DFT results

SrLaCuGaO₅ (Cc) by r2SCAN+U => cell volume per atom 13.6 A^3/atom
Y₆C₃Cl₅ (C2/m) by r²SCAN => cell volume per atom 21.2 A^3/atom
Zr3TiN (C2/m) by r²SCAN => cell volume per atom 18.5 A^3/atom
TaZr₂ (I4/mmm) by MACE-MPA-0 (machine-learned potential) => cell volume per atom 22.0 A^3/atom